Calculated properties

[r²SCAN] ThCoB in #129 (remark: the magnetic order is undecided): net moment per formula unit = 0.28 μB
[PBE] NaSrAs in P4/nmm: net moment per formula unit = 0.00 μB
[r2SCANh] SrFeN2 in #4: net moment per formula unit = 1.0 μB
[HSE06] NdBiO2Cl2 in P4mm (remark: 4f moments left out): net moment per formula unit = 0.00 μB
[r²SCAN] NiAs-type PtSn in P63/mmc: net moment per formula unit = 0.00 μB
[HSE06] LiTiSe2 in R-3m (remark: another spin order may be lower): net moment per formula unit = 1.00 μB
[HSE06] BiAl(BO3)2 in #5: net moment per formula unit = 0.00 μB
[r²SCAN] Lu3Mg2Ge3 in #193: net moment per formula unit = 0.85 μB